WC run on P1 Sc2 Se1 in #194 finished: conventional cell volume (8 atoms) = 152.1 Å³
BEEF-vdW run on Al2 Ga2 In1 P3 Sb2 in #8 finished: conventional cell volume (20 atoms) = 506.9 Å³, volume per atom = 25.35 Å³